Calculated properties

formula  symmetry  theory  result
cubic ScAgRb2Cl6  Fm-3m, no. 225  r²SCAN+rVV10  unit cell volume 1085 Å³; number of atoms in the cell 40; volume per atom 27.13 Å³
A-type Lu2O3  -  LAK  volume of the unit cell 65.54 Å³; number of atoms in the cell 5
monoclinic WSeTe  Pm, no. 6  r²SCAN+D3(BJ)  unit cell volume 140.9 Å³; number of formula units Z 2
hexagonal Ta6TiAgS14  P63/m, no. 176  r2SCAN  volume of the unit cell 901.6 Å³; number of formula units Z 2
orthorhombic SnCs2F4  Cmcm, no. 63  r2SCAN  volume of the unit cell (28 atoms) 706.2 Å³
Hf3ZrSi4S4  I4mm  PET-OMat-S+D3(BJ) (machine-learned potential)  unit cell volume (24 atoms) 390.2 Å³
tetragonal AlAgSc2  P4/mmm, no. 123  r2SCAN  unit cell volume 78.89 Å³; number of atoms in the cell 4
SnGeSi5C  I-4  PET-MAD-S 1.6 (machine-learned potential)  unit-cell volume (Z = 2) 297.9 Å³
tetragonal Sn2ZnK2Se6  P4/ncc, no. 130  r²SCAN+D3  volume of the conventional unit cell (Z = 4) 1301 Å³; volume per atom 29.56 Å³
TlSc(SO4)2  P-3m1  r2SCAN  unit-cell volume (Z = 1) 191.0 Å³; volume per atom 15.92 Å³
cubic InBa3O  Pm-3m, no. 221  LDA  cell volume V 155.2 Å³; number of formula units Z 1
monoclinic UPdCaSe3  P21/m, no. 11  r2SCAN  conventional cell volume (Z = 2) 295.6 Å³; volume per atom 24.63 Å³
triclinic CsAsH  P-1, no. 2  r²SCAN+D4  cell volume V 172.5 Å³; number of atoms in the cell 6
monoclinic Al4GaBAs6  Cm, no. 8  GFN1-xTB (tight binding)  conventional cell volume 490.3 Å³; number of formula units Z 2; volume per atom 20.43 Å³
tetragonal TaLaO4  I41/amd, no. 141  PBE  volume of the unit cell 403.9 Å³; number of atoms in the cell 24; volume per atom 16.83 Å³
cubic Sn2Ti6O  Fm-3m, no. 225  PBEsol+U  unit cell volume (36 atoms) 600.2 Å³